Computed values

[r²SCAN] Ba3Ru4Ga12 (P4/mmm): unit-cell volume (Z = 1) = 443.3 Å³
[r²SCAN] Y5GeSe4 (Immm): conventional cell volume = 486.2 Å³, number of atoms in the cell = 20
[PBEsol] cubic spinel Ge2SiN4: unit cell volume = 525.9 Å³, number of atoms in the cell = 56, volume per atom = 9.391 Å³
[MACE-MPA-0 (machine-learned potential)] Ba2FeWO6 (Fm-3m): volume of the conventional unit cell (40 atoms) = 577.8 Å³, volume per atom = 14.44 Å³
[r²SCAN-L] Ni3Ti-type ZrPd3: unit cell volume = 260.6 Å³, number of atoms in the cell = 16
[PBEsol] TaNbTiN3 (Amm2): cell volume V = 123.5 Å³, number of formula units Z = 2, volume per atom = 10.29 Å³
[r²SCAN+rVV10] Ga2GeTe4 (P1): conventional cell volume (Z = 3) = 637.4 Å³
[WC] YScTl2Se4 (P2/m): unit-cell volume (Z = 1) = 214.6 Å³, volume per atom = 26.82 Å³
[vdW-DF-cx] Ga(TeO3)(OH) (P21/m): volume of the conventional unit cell (Z = 2) = 161.6 Å³
[LDA] Tl2In3Br3I2 (C2/m): volume of the unit cell (Z = 2) = 702.3 Å³, volume per atom = 35.12 Å³
[r²SCAN+rVV10] K2AgCuCl6 (P21/c): cell volume = 474.0 Å³, number of atoms in the cell = 20, volume per atom = 23.70 Å³
[r²SCAN] Mg4In5 (I4/mmm): cell volume V = 420.8 Å³, number of formula units Z = 2
[LDA] HfTiSi (P4/nmm): conventional cell volume = 97.97 Å³, number of formula units Z = 2, volume per atom = 16.33 Å³
[rVV10] PbH2S2 (P-3m1): unit cell volume = 106.1 Å³, number of formula units Z = 1
[r²SCAN] TaNb2AuC2S (R3m): unit-cell volume (hexagonal axes, 21 atoms) = 296.9 Å³
[r²SCAN+rVV10] TeSe2 (R-3m): unit cell volume (hexagonal axes, Z = 3) = 252.3 Å³